In the laboratory, Li shows a Sommerfeld coefficient of 1.6 mJ/(mol K²).
In the laboratory, TaC0.83 (Fm-3m, B1) shows a Sommerfeld coefficient of 2.1 mJ/(mol K²).
According to lab measurements, Ti (hex) has a Sommerfeld coefficient of 3.5 mJ/(mol K²).
According to lab measurements, CeCu2Si2 (heavy-fermion normal state, extrapolated to 0 K) has a Sommerfeld coefficient of 770 mJ/(mol K²).